According to r²SCAN+D4, 1T'-TaTe2 (space group C2/m) (element: Li) has a mean lithium binding energy at interstitial sites of 1.38 eV, a V$_{avg}$ for Li intercalation of 1.38 V, a volume increase of the Li-filled structure relative to the unfilled host of 12.0 %, a moles of Li atoms taken up per mole of host formula units of 0.67 and an energy above competing phases after full Li insertion of 32 meV per atom.